GGA-PBEsol gives Nb2CSi (P-6m2) a volume of the unit cell of 54.42 Å³ and a number of atoms in the cell of 4.
rev-vdW-DF2 predicts that CrTiTe4 (C2/m) has a unit cell volume (Z = 2) of 311.8 Å³.
r2SCAN meta-GGA predicts that BaZnV2O7 (P21/c) has a volume of the unit cell of 625.2 Å³ and a number of formula units Z of 4.
PET-OMAD-S (machine-learned potential) predicts that SnSi (F-43m) has a unit cell volume of 215.3 Å³ and a number of formula units Z of 4.
GGA-PBE gives WTaB3 (Cmcm) a unit cell volume (20 atoms) of 194.6 Å³.
r2SCAN meta-GGA gives SnMoV2 (Ama2) a volume of the unit cell (Z = 4) of 248.4 Å³.
DFT-LDA gives bismuth scandium oxide (P3m1) a cell volume V (Z = 1) of 63.79 Å³ and a volume per atom of 12.76 Å³.
r²SCAN+D3(BJ) gives TiCdNa2O4 (I-4) a cell volume V (16 atoms) of 235.9 Å³.